Calculated properties

| crystal | symmetry | functional | result |
|---|---|---|---|
| La3Cu3Ga8 | Immm, No. 71 | r2SCAN | mean atoms-in-molecules (AIM) charge on La 1.37 e; mean atoms-in-molecules (AIM) charge on Cu -0.28 e; mean atoms-in-molecules (AIM) charge on Ga -0.41 e |
| CsLiReBr6 | P-31c, No. 163 | r²SCAN+rVV10 | mean atoms-in-molecules (AIM) charge on Cs 0.88 e; mean atoms-in-molecules (AIM) charge on Li 0.91 e; mean atoms-in-molecules (AIM) charge on Re 1.51 e; mean atoms-in-molecules (AIM) charge on Br -0.55 e |
| ZnInRhO4 | Imma | r2SCAN | mean atoms-in-molecules (AIM) charge on Zn 1.34 e; mean atoms-in-molecules (AIM) charge on In 1.95 e; mean atoms-in-molecules (AIM) charge on Rh 1.33 e; mean atoms-in-molecules (AIM) charge on O -1.15 e |
| BaPtSn2Ge | I4mm | r2SCAN | mean atoms-in-molecules (AIM) charge on Ba 1.27 e; mean atoms-in-molecules (AIM) charge on Pt -1.29 e; mean atoms-in-molecules (AIM) charge on Sn 0.21 e; mean atoms-in-molecules (AIM) charge on Ge -0.40 e |
| SrYCuTeS2 | Cmcm, No. 63 | r²SCAN+rVV10 | mean atoms-in-molecules (AIM) charge on Sr 1.53 e; mean atoms-in-molecules (AIM) charge on Y 1.96 e; mean atoms-in-molecules (AIM) charge on Cu 0.24 e; mean atoms-in-molecules (AIM) charge on Te -1.09 e; mean atoms-in-molecules (AIM) charge on S -1.32 e |
| Tl2SrNb6Cl18 | R-3, No. 148 | r2SCAN | mean atoms-in-molecules (AIM) charge on Tl 0.81 e; mean atoms-in-molecules (AIM) charge on Sr 1.65 e; mean atoms-in-molecules (AIM) charge on Nb 1.39 e; mean atoms-in-molecules (AIM) charge on Cl -0.65 e |
| cubic HfW2O8 | - | r2SCAN | mean atoms-in-molecules (AIM) charge on Hf 2.83 e; mean atoms-in-molecules (AIM) charge on W 3.03 e; mean atoms-in-molecules (AIM) charge on O -1.11 e |